Calculated properties

At the MACE-MPA-0 (machine-learned potential) level, orthorhombic Al$_5$PtTh$_2$ (space group No. 38) shows a unit cell volume (16 atoms) of 334.5 Å³ and a volume per atom of 20.90 Å³.

According to r2SCAN+U+rVV10, tetragonal Br$_2$Cl$_5$Cu$_2$Tl$_3$ (space group No. 139) has a unit cell volume of 596.9 Å³ and a number of atoms in the cell of 24.

According to rVV10, rhombohedral S$_3$Si$_2$ (space group No. 166) (remark: doubtful: it relaxed to a cell whose proportions differ from the given one's by over 8%) has a unit cell volume (hexagonal axes) of 270.7 Å³ and a number of formula units Z of 3.

At the PET-OMat-S (machine-learned potential) level, Sc₃RuCoAl₃Ga (space group P6̄) shows a unit cell volume (9 atoms) of 151.8 Å³ and a volume per atom of 16.87 Å³.

According to MACE-MPA-0 (machine-learned potential), orthorhombic B$_2$CaIr$_2$ (space group No. 70) has a unit cell volume of 602.8 Å³, a number of atoms in the cell of 40 and a volume per atom of 15.07 Å³.

According to PET-MAD-S 1.6 (machine-learned potential), orthorhombic CdS$_3$Zn$_2$ (space group No. 44) has a unit cell volume of 255.8 Å³ and a number of atoms in the cell of 12.

At the DFT (PBEsol) level, rhombohedral AlGaP$_2$ (space group No. 160) shows a unit cell volume (hexagonal axes) of 243.6 Å³, a number of formula units Z of 3 and a volume per atom of 20.30 Å³.

According to r2SCAN+rVV10, rhombohedral BaO$_5$Ru (space group No. 155) has a unit cell volume (hexagonal axes) of 298.6 Å³, a number of formula units Z of 3 and a volume per atom of 14.22 Å³.

At the WC level, AgAlGeSe3S (space group P1) shows a unit cell volume of 167.8 Å³ and a number of atoms in the cell of 7.

According to DFT (r2SCAN), tetragonal BaLa$_2$RuY (space group No. 123) has a unit cell volume (5 atoms) of 182.1 Å³.

At the DFT (PBEsol) level, tetragonal GeMg$_2$Sn (space group No. 139) shows a unit cell volume of 167.6 Å³ and a number of formula units Z of 2.

At the PET-OMAD-S (machine-learned potential) level, CsCl-type RuV shows a unit cell volume of 26.18 Å³ and a number of formula units Z of 1.

According to DFT (r2SCAN), trigonal As$_2$Mg$_2$Sr (space group No. 164) has a unit cell volume (5 atoms) of 125.0 Å³ and a volume per atom of 25.00 Å³.

At the DFT (r2SCAN) level, tetragonal Ba$_4$Ge$_4$MgZn$_3$ (space group No. 121) shows a unit cell volume of 646.4 Å³ and a number of formula units Z of 2.

At the vdW-DF3-opt2 level, KTaO3 (space group Pm-3m) shows a unit cell volume (5 atoms) of 64.00 Å³.

At the PET-OMAD-S+D3(BJ) (machine-learned potential) level, zinc-blende GaAs (space group F-43m) shows a unit cell volume (Z = 4) of 176.0 Å³.

According to DFT (PBEsol), orthorhombic Hf$_2$O$_8$TiZr (space group No. 21) has a unit cell volume of 317.6 Å³, a number of formula units Z of 2 and a volume per atom of 13.23 Å³.

At the DFT (PBEsol) level, tetragonal As$_2$In$_3$P (space group No. 119) shows a unit cell volume of 327.3 Å³, a number of formula units Z of 2 and a volume per atom of 27.28 Å³.

At the MS-PBEl level, tetragonal BCuS$_2$ (space group No. 122) shows a unit cell volume (16 atoms) of 226.1 Å³.

According to DFT (r2SCAN), Fr3CsPt2H4 (space group Amm2) has a unit cell volume (Z = 2) of 549.3 Å³.

According to DFT (r2SCAN), rhombohedral AsF$_6$K (space group No. 148) has a unit cell volume (hexagonal axes, Z = 3) of 331.2 Å³.

According to rVV10, C5H5Cl3GaN (space group P21/c) has a unit cell volume of 871.0 Å³, a number of formula units Z of 4 and a volume per atom of 14.52 Å³.

At the r2SCAN+rVV10 level, trigonal Cl$_8$Cs$_3$LiMg$_2$ (space group No. 164) shows a unit cell volume (14 atoms) of 420.6 Å³ and a volume per atom of 30.04 Å³.

At the DFT (r2SCAN) level, Y5C3H4 (space group R-3m) shows a unit cell volume (hexagonal axes, Z = 3) of 518.4 Å³.

According to rev-vdW-DF2, orthorhombic Br$_2$Cr$_2$OSe (space group No. 25) has a unit cell volume (Z = 1) of 123.7 Å³ and a volume per atom of 20.62 Å³.

At the PET-OMat-S (machine-learned potential) level, α-N$_3$Na shows a unit cell volume of 121.6 Å³ and a number of formula units Z of 2.

According to EAM (force field), cubic CoFe (space group No. 221) has a unit cell volume of 22.74 Å³ and a number of atoms in the cell of 2.

At the DFT (PBEsol) level, tetragonal Ni$_4$Zn (space group No. 87) shows a unit cell volume of 107.6 Å³, a number of atoms in the cell of 10 and a volume per atom of 10.76 Å³.

At the DFT (PBEsol) level, GaScIn2N4 (space group Cm) shows a unit cell volume (16 atoms) of 183.4 Å³.

According to r2SCAN+rVV10, trigonal NiO$_8$Re$_2$ (space group No. 164) has a unit cell volume (Z = 1) of 164.9 Å³ and a volume per atom of 14.99 Å³.

According to hybrid DFT (HSE06), tetragonal AuInNi$_2$ (space group No. 123) has a unit cell volume of 57.52 Å³, a number of atoms in the cell of 4 and a volume per atom of 14.38 Å³.

At the PET-MAD-S 1.6 (machine-learned potential) level, GaSb shows a unit cell volume (8 atoms) of 231.2 Å³ and a volume per atom of 28.90 Å³.